Simulation summary

Calculations on CaCu3Ge4O12 (space group Im-3) with DFT-r2SCAN yield a magnetic moment of 0.15 Bohr magnetons per atom.
Calculations on Cs2InAsTe (space group Pmna) with r2SCAN+rVV10 yield a magnetic moment of 0.00 Bohr magnetons per atom.
With DFT-r2SCAN, we obtain for ScMn2Pt9 (space group P4/mmm) a magnetic moment of 0.75 Bohr magnetons per atom.
Calculations on YZrN2 (space group R-3m) with DFT-PBEsol yield a magnetic moment of 0.00 Bohr magnetons per atom.